DFT results

## AsNbO5 (space group C2, no. 5), (100) surface
HSE06, with the vacuum from r2SCAN+rVV10 results
surface ionisation energy by HSE06: 9.97 eV
surface electron affinity by HSE06 at the most stable face: 5.29 eV

## F6InY (space group P21/m, no. 11), (010) surface
HSE06, with the vacuum from r2SCAN+rVV10 results
surface ionisation energy by HSE06: 10.94 eV
surface electron affinity by HSE06: 3.88 eV